First-principles data

Q: What does r²SCAN+D3(BJ)-ATM give for ZnHfSiO5 (C2/c)?
A: The direction-averaged optical dielectric constant is 3.320 and the directionally averaged long-wavelength refractive index is 1.822.

Task: estimate the DFT-r2SCAN result for MgNi4Sn6 (I-42m).
Answer: minimum nickel–tin bond distance d_min 2.52 Å and minimum magnesium–tin bond distance d_min 3.06 Å

Q: What does a dielectric-dependent hybrid + SOC give for the LaIn0.75Sc0.25O3/SrSn0.25Hf0.75O3 heterojunction, strained to SrSn0.25Hf0.75O3 (001)?
A: The VBM of LaIn0.75Sc0.25O3 relative to SrSn0.25Hf0.75O3 is 0.770 eV, the calculated band gap Eg of LaIn0.75Sc0.25O3 is 5.475 eV and the calculated band gap Eg of SrSn0.25Hf0.75O3 is 6.666 eV.

Q: What does r²SCAN+rVV10 give for melt-quenched amorphous Si0.83Li0.17O1.75 (remark: a learned potential made the glass)?
A: The minimum thermal conductivity κ_min at 300 K from the Cahill model is 1.1 W/mK, the Cahill–Pohl κ_min(T → ∞) is 1.2 W/mK, the longitudinal acoustic velocity is 5.82 km s⁻¹ and the transverse sound velocity vt is 3.54 km s⁻¹.

Q: What does r²SCAN+rVV10 give for Fm-3m MgS(100) on Fm-3m Na2Te(111)?
A: The work per unit area to separate the interface into two free surfaces is 0.268 J/m², the minimum distance across the interface d_min is 2.81 Å and the interfacial dipole is 0.692 eV.

Q: What does r²SCAN+rVV10 give for SrYAgTe3 (P21/m)?
A: The electron density-of-states effective mass is 0.62 m_0, the effective DOS Nc (T = 300 K) is 1.2e+19 cm^-3, the spacing of the two lowest CBs is 0.36 eV, the hole effective mass mp* is 0.58 m_0, the hole DOS effective mass is 0.98 m_0 and the hole effective density of states (Nv) at 300 K is 2.4e+19 cm^-3.

Task: estimate the DFT-r2SCAN result for Ti2PdPt9 (P4/mmm).
Answer: reflectance (λ = 450 nm) 66 %, reflectance (λ = 550 nm) 65 %, reflectance (λ = 633 nm) 65 % and reflectance (λ = 650 nm) 65 %

Q: What does SCAN give for β-Ga2O3 (C2/m)?
A: The formation energy per atom is -2.04 eV/atom.
Experimentally, Ga2O3 (C2/m) has a formation enthalpy of -1083.5 kJ/mol (298 K).

Task: estimate the DFT-r2SCAN result for Ti2MoZn (P4/mmm).
Answer: formation energy per atom -0.21 eV/atom

Task: estimate the DFT-r2SCAN result for Sc2Se3 (Pnma).
Answer: mean atomic volume 21.2 Å³ per atom

Task: estimate the r²SCAN+U result for Fe10OF19 (P1).
Answer: zz component of the O electric-field-gradient tensor in its principal axis system -3.55 ×10²¹ V/m², electric field gradient asymmetry η at the oxygen nucleus 0.69, abs(CQ) for O 2.19 MHz and highest ν_NQR(O) 0.612 MHz

Q: What does DFT-HSE06 give for In2GaAlP4 (P3m1) (at p = 6 GPa)?
A: The min. optical phonon freq. at Γ (imag. as negative) is 44.21 cm^-1.